DFT results

According to HSE06, interstitial Cu in amorphous HfAl2O5 (mean over sites) (remark: this method failed its lab check; a learned potential made the glass; the carrier often lies away from the defect) has an E(3+/2+) - E<sub>VBM</sub> of 0.19 eV, an E<sub>CBM</sub> - E(3+/2+) of 5.54 eV, an E(+/0) - E<sub>VBM</sub> of 4.94 eV, an E<sub>CBM</sub> - E(+/0) of 0.79 eV, an E(0/-) - E<sub>VBM</sub> of 4.53 eV and an E<sub>CBM</sub> - E(0/-) of 1.20 eV.

At the HSE06 level, a sodium-on-palladium antisite (NaPd) in Na<sub>2</sub>PdO<sub>2</sub> (Immm) shows an E(0/-) - E<sub>VBM</sub> of 0.75 eV and an E<sub>CBM</sub> - E(0/-) of 2.36 eV.

According to DD-RSH-CAM, a tellurium vacancy (VTe) in Ga<sub>2</sub>TeS<sub>2</sub> (I4<sub>1</sub>md) (remark: further charges may be stable) has an E(2+/0) - E<sub>VBM</sub> of 0.58 eV, an E<sub>CBM</sub> - E(2+/0) of 2.91 eV, an E(0/-) - E<sub>VBM</sub> of 2.15 eV, an E<sub>CBM</sub> - E(0/-) of 1.33 eV, an E(-/2-) - E<sub>VBM</sub> of 2.44 eV and an E<sub>CBM</sub> - E(-/2-) of 1.04 eV.

At the r2SCAN with HSE06 band edges level, a carbon substitutional on nitrogen (CN) in Ba<sub>3</sub>Ca<sub>2</sub>Si<sub>2</sub>N<sub>6</sub> (C2/c) (site 8f at 0.21 0.09 0.45) shows an E(+/0) - E<sub>VBM</sub> of 0.28 eV, an E<sub>CBM</sub> - E(+/0) of 2.35 eV, an E(0/-) - E<sub>VBM</sub> of 1.30 eV and an E<sub>CBM</sub> - E(0/-) of 1.33 eV.

According to r2SCAN with HSE06 band edges, a thallium substitutional on lead (TlPb) in Pb<sub>6</sub>B<sub>10</sub>O<sub>21</sub> (P-1) (site 2i at 0.34 0.14 0.7) has an E(+/-) - E<sub>VBM</sub> of 1.25 eV and an E<sub>CBM</sub> - E(+/-) of 3.11 eV.

According to PBE0, an yttrium substitutional on hafnium neighboring a titanium substitutional on hafnium (YHf–TiHf) in HfSiO<sub>4</sub> (I4<sub>1</sub>/amd) has an E(+/0) - E<sub>VBM</sub> of 0.81 eV, an E(0/-) - E<sub>VBM</sub> of 0.87 eV, an E(-/2-) - E<sub>VBM</sub> of 4.52 eV and an E(2-/3-) - E<sub>VBM</sub> of 7.10 eV.

At the r²SCAN level, an oxygen vacancy neighboring an oxygen vacancy (VO–VO) in wurtzite ZnO (P6<sub>3</sub>mc) shows an E(2+/0) - E<sub>VBM</sub> of 0.84 eV.

According to HSE06, Pd vacancy in ZnPdF6 (R-3) (remark: further charges may be stable) has an E(0/-) - E<sub>VBM</sub> of 1.97 eV and an E<sub>CBM</sub> - E(0/-) of 1.89 eV.

According to r2SCAN with HSE06 band edges, a potassium vacancy (VK) in KZr(HPO<sub>4</sub>)(PO<sub>4</sub>) (P2/c) (site 2e at 0 0.02 0.25) (remark: further charges may be stable) has an E(0/-) - E<sub>VBM</sub> of 1.75 eV and an E<sub>CBM</sub> - E(0/-) of 4.43 eV.

At the r2SCAN with HSE06 band edges level, interstitial Si in YSi3N5 (P212121) shows an E(0/2-) - E<sub>VBM</sub> of 4.16 eV and an E<sub>CBM</sub> - E(0/2-) of 0.98 eV.

According to HSE06, a native bismuth interstitial (Bi<sub>i</sub>) in BaMg<sub>2</sub>Bi<sub>2</sub> (P-3m1) (remark: further charges may be stable) has an E(3+/2+) - E<sub>VBM</sub> of 0.17 eV, an E<sub>CBM</sub> - E(3+/2+) of 0.96 eV, an E(2+/+) - E<sub>VBM</sub> of 0.31 eV, an E<sub>CBM</sub> - E(2+/+) of 0.81 eV, an E(+/0) - E<sub>VBM</sub> of 0.78 eV and an E<sub>CBM</sub> - E(+/0) of 0.34 eV.

At the r2SCAN with HSE06 band edges level, a native oxygen interstitial (O<sub>i</sub>) in delafossite AgAlO<sub>2</sub> (R-3m) (remark: further charges may be stable) shows an E(0/-) - E<sub>VBM</sub> of 2.28 eV, an E<sub>CBM</sub> - E(0/-) of 0.52 eV, an E(-/2-) - E<sub>VBM</sub> of 2.33 eV and an E<sub>CBM</sub> - E(-/2-) of 0.48 eV.